Simulation summary

We ran r²SCAN+U+rVV10 on TlMnTiCl6 (Cc) and found that its hole effective density of states (Nv) at room temperature is 5.3e+20 per cm³, its separation of the two highest valence bands in the VBM spin channel is 0.00 eV and its ΔE to VB top of opposite spin is 0.96 eV.

We ran r²SCAN on Dy2CuB8O16 (P2_1/c) and found that its hole effective density of states (Nv) at room temperature is 3e+20 per cm³, its separation of the two highest valence bands in the VBM spin channel is 0.00 eV and its ΔE to VB top of opposite spin is 0.29 eV.

When Cs2TaNiSe4 (C2/c) is calculated with r²SCAN+rVV10, the hole effective density of states (Nv) at room temperature is 3.7e+20 per cm³, the separation of the two highest valence bands in the VBM spin channel is 0.00 eV and the ΔE to VB top of opposite spin is 0.31 eV.

When PbCdMnF6 (P-31c) is calculated with r²SCAN+U, the hole effective density of states (Nv) at room temperature is 9.2e+19 per cm³, the separation of the two highest valence bands in the VBM spin channel is 0.10 eV and the ΔE to VB top of opposite spin is 1.61 eV.